Calculated properties

[DFT (r2SCAN)] rhombohedral Ca2YRh9 in R-3m, No. 166 (remark: metallic, and in good metals electrons carry most of the heat): ratio of bulk modulus to shear modulus = 2.83, P-wave velocity V_P = 5.11 km/s, S-wave velocity V_S = 2.50 km/s, Debye-averaged speed of sound = 2.81 km/s, characteristic Debye temperature Θ = 325 K, κ_L,min = 0.85 W m-1 K-1
[r2SCAN+rVV10] Fm-3m PrN(100) on Fd-3m Si(110), fit 4: ideal work of separation = 1.42 J/m², smallest cross-interface atomic separation = 1.77 Å, interfacial dipole = -2.36 eV
[hybrid DFT (HSE06)] orthorhombic Rb2TlBr3 in Immm, No. 71, (0 0 1) surface, thickness t = 21.5 Å: average nearest-neighbor distance ⟨d_NN⟩ = 3.380 Å, film thickness t from the outermost nuclear positions = 19.28 Å, shortest nearest-neighbor distance = 3.311 Å
[DFT (r2SCAN)] tetragonal Ag2GaBSe4 in I-4, No. 82: E_form = -0.3 eV atom⁻¹